First-principles data

| Compound | Space group | System | Theory | Remark | Result | experimental value |
|---|---|---|---|---|---|---|
| Sc6GaBi | P4/mmm, #123 | - | r2SCAN+rVV10 | - | density 5.09 g/cm³; energy above competing phases 68 meV/atom; cohesive energy 4.25 eV/atom; states at Fermi level 0.66 per eV per atom | - |
| yttrium(III) selenide | R-3c, #167 | - | PET-OMat-S (machine-learned potential) | - | formation energy -1.88 eV/atom | - |
| YAM | P2_1/c, #14 | N_O defect, Wyckoff 4e, x = 0.11, y = 0.74, z = 0.54 | HSE06 hybrid DFT | further charges may be stable | transition level above valence band (+3/+2) 1.01 eV; transition level below conduction band (+3/+2) 5.12 eV; transition level above valence band (+2/+1) 1.96 eV; transition level below conduction band (+2/+1) 4.17 eV; transition level above valence band (+1/0) 2.27 eV; transition level below conduction band (+1/0) 3.86 eV | - |
| MgB2GeO6 | R-3, #148 | +4.5% shear, axes [1-100] and [0001] | r2SCAN meta-GGA | - | hole mass (harmonic mean over directions) 1.538 m_e; energy relative to the unstrained cell 4.265 meV/atom; shear stress 3.480 GPa | - |
| CsCaInBr6 | P312, #149 | (11-20) facet, 7.2 Å thick film | r2SCAN meta-GGA | - | surface electron affinity 4.15 eV | - |
| CaY3Rh4 | P4/mmm, #123 | - | r2SCAN meta-GGA | metallic, and in good metals electrons carry most of the heat | bulk over shear modulus 2.68; longitudinal sound speed 4.58 km/s; transverse sound speed 2.29 km/s; mean sound speed 2.57 km/s; Debye temperature 282 K; minimum lattice thermal conductivity 0.70 W/(m K) | - |
| CsMn2V2O7Cl | Pma2 | at 300 K | r2SCAN+U | - | isochoric heat capacity 1.92 MJ/(m³ K) | - |
| Ge2AlTaO6 | R-3, #148 | R-3 ordered phase, 100% dissimilar pairs | rev-vdW-DF2 | - | volume 14.2 Å³/atom | - |
| C11H8BrN3O3 | P2_1, #4 | - | r2SCAN+rVV10 | - | energy above hull 414 meV/atom; cohesive energy 4.99 eV/atom; density 1.85 g/cm³ | - |
| o-diphosphorus pentoxide | - | - | r2SCAN meta-GGA | - | bulk modulus 43 GPa | P2O5 (amorphous): bulk modulus = 24.8 GPa (293 K) |
| Hf2O | P4_2/mnm, #136 | - | HSE06 hybrid DFT | - | volume 15.5 Å³/atom | - |
| Ba2UO2(PO4)2 | P-1 | - | r2SCAN meta-GGA | - | isochoric specific heat at 298 K 0.361 J/(g K) | - |
| SrAgPdF6 | P-31c, #163 | - | r2SCAN meta-GGA | - | formation energy -2.27 eV/atom | - |
| InFeF6 | P-1, #2 | uniaxial strain ε = -1.5% along [11-20] | SevenNet-l3i5 (machine-learned potential) | - | highest zone-centre vibration of the computed cell 606.3 cm⁻¹; energy relative to the unstrained cell 0.282 meV/atom; uniaxial stress, positive in tension -0.397 GPa | - |
| amorphous Al-Zr-Hf-Ti-O (cation ratio Al:Zr:Hf:Ti = 32:29:27:12) | - | - | r2SCAN+rVV10 | a learned potential made the glass | density 5.920 g/cm³; Young's modulus 150.578 GPa; mean coordination of the cations 5.786; mean bond length 2.021 Å; formation energy -3.497 eV/atom | - |
| Zn2Ti3O8 | P4332 | interstitial Zn | HSE06 hybrid DFT | further charges may be stable | transition level above valence band (+2/+1) 3.78 eV; transition level below conduction band (+2/+1) 0.64 eV | - |